Computed values

- Sc3ZnGa3Ge2 (P-62m): r2SCAN elastic constant (C11) 150 GPa, elastic constant (C12) 69.9 GPa, elastic constant (C13) 55.2 GPa, elastic constant (C33) 163 GPa, elastic constant (C44) 46.7 GPa